r2SCAN gives Y2RuAg (P4/mmm) an interband ε_2 at 3 eV of 11 and an interband ε_2 at 5 eV of 6.6.
HSE06 predicts that the N–vacancy complex (NO–VGa) in beta-gallium oxide (C2/m) (remark: N_O–v_Ga can rearrange into a lower defect) has a metastable (+2/+3) CTL above the VBM of 2.56 eV, a metastable (+2/+3) CTL below the CBM of 1.63 eV, a metastable acceptor ionization energy (-1/0) of 2.91 eV, a metastable (-1/0) CTL below the CBM of 1.27 eV, a metastable (-2/-1) CTL above the VBM of 2.75 eV and a metastable (-2/-1) CTL below the CBM of 1.43 eV.
r2SCAN predicts that Ti2PtAgAl2 (P-6m2) has a single-crystal elastic constant C11 of 275 GPa, a single-crystal elastic constant C12 of 113 GPa, a single-crystal elastic constant C13 of 81.9 GPa, a single-crystal elastic constant C33 of 208 GPa and a single-crystal elastic constant C44 of 45.7 GPa.
PET-MAD-S 1.6 (machine-learned potential) gives a Nb substitutional on Zr (NbZr) (site 1 of 2) in Hf4Zr3Ti (Pmn21) (1 of 12 replaced) a substitution energy of 0.44 eV.
r2SCAN gives Sc2Co3Pt (P63/mmc) a magnetic moment at the Sc site of -0.35 Bohr magnetons, a magnetic moment at the Co site of 1.66 Bohr magnetons and a magnetic moment at the Pt site of 0.07 Bohr magnetons.
r2SCAN gives the (10-10) face of ZrCoSn (P-62m) (terminated by Sn over Co) a workfunction of 4.44 eV.
PET-OMAD-S (machine-learned potential) predicts that ZrSn3O8 (Pmmm) has a lowest zone-centre optic mode frequency (negative when imaginary) of 43.80 cm^-1.
r2SCAN predicts that a neutral O vacancy (VO) in CdSc4Hf(AsO4)6 (Imm2) (μ_O at the O-rich limit) has an E_f of 1.76 eV.
r2SCAN gives Y3Co6Sn5 (Immm) a mean Y Bader volume of 15.9 Å³, a mean Co Bader volume of 15.1 Å³ and a mean Sn Bader volume of 24.5 Å³.
PBEsol predicts that FeCoNi (Amm2) has a DOS within ~0.2 eV of E_F of 0.945 states/eV per atom, a spin polarization near the Fermi level of -63.28 % and a highest spin magnetic moment among all atomic sites of 2.565 Bohr magnetons.
r2SCAN gives chromium aluminum carbide MAX phase a net magnetic moment μ of 0.00 μB per atom.
r2SCAN50 gives CsRbHgSn (Amm2) a theoretical largest E_g near the Fermi energy of 2.535 eV and a theoretical electronic gap between occupied and empty levels of 2.535 eV.
r2SCAN predicts that Rh6SiB2 (Immm) has a mean Rh Bader volume of 14.0 Å³, a mean Si Bader volume of 9.5 Å³ and a mean B Bader volume of 6.4 Å³.
r2SCAN+U gives Al3CrO6 (P-31c) a maximum on-site magnetic moment of 2.46 Bohr magnetons, a magnetisation μ_0M of 0.00 T and a ferromagnetic stabilization energy relative to the lowest competing magnetic order of -132 meV per magnetic atom.
a dielectric-dependent hybrid+SOC gives a β-Al1.5In0.5O3/β-Al0.5Ga1.5O3 heterostructure grown on β-Al1.5In0.5O3(010) (remark: this method failed a lab check: barrier for holes) a barrier height for holes going from the first layer to the second layer of -0.323 eV.
G0W0@r2SCAN predicts that pyrochlore yttrium pyrogermanate (Fd-3m) has a theoretical minimum direct gap minus fundamental gap from G0W0, excluding exciton binding of 0.17 eV.